Crystal	Space group	Theory	Result
Sn2LaCa	Amm2, no. 38	r2SCAN	mean Bader charge (Ca) 1.36 e; mean Bader charge (La) 1.31 e; mean Bader charge (Sn) -1.33 e
Nb5Sr4BaO15	P4/mmm, no. 123	r2SCAN	mean Bader charge (Ba) 1.55 e; mean Bader charge (Sr) 1.63 e; mean Bader charge (Nb) 2.48 e; mean Bader charge (O) -1.37 e
InAu2La2	P4/mbm, no. 127	r2SCAN	mean Bader charge (La) 1.53 e; mean Bader charge (Au) -1.31 e; mean Bader charge (In) -0.44 e
Cu4TiMg	P4/mmm, no. 123	r2SCAN	mean Bader charge (Mg) 1.56 e; mean Bader charge (Ti) 1.35 e; mean Bader charge (Cu) -0.73 e
Au4CuMn	C2/m, no. 12	r2SCAN	mean Bader charge (Mn) 1.06 e; mean Bader charge (Cu) 0.36 e; mean Bader charge (Au) -0.36 e
Ba2P2TeO9	P-1, no. 2	r2SCAN	mean Bader charge (Ba) 1.69 e; mean Bader charge (P) 3.85 e; mean Bader charge (Te) 2.47 e; mean Bader charge (O) -1.51 e
PtCo2Fe	I4/mmm, no. 139	r2SCAN	mean Bader charge (Fe) 0.55 e; mean Bader charge (Co) 0.24 e; mean Bader charge (Pt) -1.03 e
Pd3Ti2Zr	P4/mmm, no. 123	r2SCAN	mean Bader charge (Zr) 1.15 e; mean Bader charge (Ti) 1.30 e; mean Bader charge (Pd) -1.25 e
HgK2F6	P-3m1, no. 164	r2SCAN	mean Bader charge (K) 0.91 e; mean Bader charge (Hg) 1.78 e; mean Bader charge (F) -0.60 e
Ba2NaO	Cmme, no. 67	r2SCAN+rVV10	mean Bader charge (Na) -0.63 e; mean Bader charge (Ba) 1.05 e; mean Bader charge (O) -1.47 e
InCaF3	R3m, no. 160	r2SCAN	mean Bader charge (Ca) 1.68 e; mean Bader charge (In) 0.87 e; mean Bader charge (F) -0.85 e
C26H34Cl4NOPPd	P1, no. 1	r2SCAN+rVV10	mean Bader charge (Cl) -0.41 e
Y3PdTe2	C2/m	r2SCAN+rVV10	mean Bader charge (Y) 1.70 e; mean Bader charge (Pd) -2.19 e; mean Bader charge (Te) -1.45 e
IrCr3Hf2	P6_3/mmc, no. 194	r2SCAN	mean Bader charge (Hf) 1.37 e; mean Bader charge (Cr) -0.12 e; mean Bader charge (Ir) -2.39 e
AgW6Te6	C2/m	r2SCAN+rVV10	mean Bader charge (Ag) 0.22 e; mean Bader charge (W) 0.47 e; mean Bader charge (Te) -0.51 e
Tm3PrS6	P2_1/m, no. 11	r2SCAN	mean Bader charge (Pr) 1.97 e; mean Bader charge (Tm) 1.99 e; mean Bader charge (S) -1.33 e